First-principles data

Calculations on Ir1 Ni1 Sr1 Zn1 in R3m, No. 160 with DFT (PBEsol) yield a conventional cell volume (hexagonal axes) of 237.2 Å³ and a number of atoms in the cell of 12.

With PET-OMat-S+D3(BJ) (machine-learned potential), we obtain for As1 Li6 Sb1 in P4/mmm, No. 123 a conventional cell volume of 116.4 Å³, a number of formula units Z of 1 and a volume per atom of 14.55 Å³.

Calculations on Al3 Pt1 Sc3 Si2 in P-62m, No. 189 with DFT (r2SCAN) yield a conventional cell volume of 153.8 Å³ and a number of atoms in the cell of 9.

Calculations on As2 Ba1 Mn2 in I4/mmm, No. 139 with AM05 yield a conventional cell volume (Z = 2) of 209.5 Å³.

Calculations on Au1 Mo1 Zr2 in Fm-3m, No. 225 with EAM (force field) yield a conventional cell volume (Z = 4) of 326.1 Å³.

With DFT (LDA), we obtain for C in Fmmm, No. 69 a conventional cell volume of 69.36 Å³ and a number of atoms in the cell of 8.

Calculations on SrPdO2 in P4/mmm with DFT (PBEsol) yield a conventional cell volume (4 atoms) of 55.40 Å³ and a volume per atom of 13.85 Å³.

With DFT (r2SCAN), we obtain for Ca1 Ir2 P2 in P3221, No. 154 a conventional cell volume (15 atoms) of 267.4 Å³ and a volume per atom of 17.83 Å³.

Calculations on Mg2 S1 Se1 in Cm, No. 8 with PET-OMAD-S (machine-learned potential) yield a conventional cell volume of 388.4 Å³ and a number of formula units Z of 4.

With DFT (PBEsol), we obtain for Cu3 Mg5 in Cmmm, No. 65 a conventional cell volume of 265.5 Å³ and a number of formula units Z of 2.

With DFT (r2SCAN), we obtain for Mn1 Ti1 V1 in Imma, No. 74 a conventional cell volume (12 atoms) of 172.6 Å³.

With r2SCAN+U, we obtain for Li4Co3Fe(PO4)4 in Pm a conventional cell volume of 285.3 Å³, a number of atoms in the cell of 28 and a volume per atom of 10.19 Å³.